Simulation summary

| Formula | Space group | Method | Remark | Total spin moment [μB per formula unit] |
|---|---|---|---|---|
| orthorhombic sodium orthoborate | Cmc2₁, no. 36 | r2SCAN | - | 0.00 |
| trigonal Sn₂GeS₆ | P-31m, no. 162 | r2SCAN+rVV10 | - | 0.00 |
| tetragonal Bi₄Ta₃₂Hf₂NaCs | P4/mmm, no. 123 | r2SCAN+rVV10 | - | 0.00 |
| WMoVSe6 | Cm | HSE06+D3(BJ) | another spin order may be lower | 1.00 |
| tetragonal MgPb₄SeS₄ | I4/m, no. 87 | r2SCAN | - | 0.00 |
| wolframite-type nickel molybdate | - | BEEF-vdW | not the ground state | 2.00 |
| tetragonal Zn₃Ge₇P₆ | P-42m, no. 111 | r2SCAN | - | 0.00 |
| trigonal Cr₃CN₂ | P-3m1, no. 164 | PBEsol | another spin order may be lower | 4.71 |
| cubic Ni₃Sc | Pm-3m, no. 221 | LDA | - | 0.00 |
| rhombohedral Mn₅Se₂S₃ | R3m, no. 160 | r2SCAN+rVV10 | - | 0.00 |
| CsCl-type cobalt monosilicide | - | WC | - | 0.64 |
| orthorhombic V₃AsN | Cmcm, no. 63 | r2SCAN+rVV10 | - | 0.00 |
| orthorhombic Fe₆KGeTe₂Se₆ | Imm2, no. 44 | r2SCAN | - | 0.00 |
| monoclinic MoTe₃O₉ | P2₁, no. 4 | r2SCAN+rVV10 | - | 0.00 |
| monoclinic Zr₃Pb₂O₈ | C2/m, no. 12 | r2SCAN | - | 0.00 |
| monoclinic AuBaO₂ | C2/m, no. 12 | HSE06 | - | 0.00 |
| triclinic KAgI₂O₆ | P-1, no. 2 | r2SCAN | - | 0.00 |
| rhombohedral SnInTe₂ | R-3m, no. 166 | rev-vdW-DF2 | - | 0.00 |
| cubic Ru₇U₄Si₆ | Im-3m, no. 229 | PBE | - | 2.83 |
| olivine-type HoNaGeO₄ | - | r2SCAN | 4f moments left out | 0.00 |
| Sc2Pt2BiSb | F-43m | HSE06 | - | 0.00 |
| orthorhombic Ga₂Al₂Co₂Mn | F222, no. 22 | LDA (VWN) | another spin order may be lower | 1.31 |
| monoclinic MgCaF₄ | P2₁/c, no. 14 | r2SCAN | - | 0.00 |
| hexagonal TaHgS₂ | P6₃/mmc, no. 194 | r2SCAN | - | 0.00 |
| tetragonal barium manganese arsenide | I4/mmm, no. 139 | AM05 | in its own antiferromagnetic order | 0.00 |
| monoclinic V₂Cs₄O₅ | C2/c, no. 15 | PBE+U | - | 0.00 |
| hexagonal Ru₃Pd₃GeSi₂ | P-6, no. 174 | PBE | another spin order may be lower | 0.71 |
| trigonal PbSe₂O₆ | P-3, no. 147 | r2SCAN+rVV10 | - | 0.00 |
| monoclinic OsSbS | P2₁/c, no. 14 | HSE06 | - | 0.00 |
| orthorhombic CoUGe | Pnma, no. 62 | r2SCAN | the magnetic order is undecided | 1.14 |
| monoclinic NiCuF₄ | P2₁/c, no. 14 | r2SCAN+U | - | 0.00 |
| BaCoSe2O8 | C2/m | r2SCAN | another spin order may be lower | 3.0 |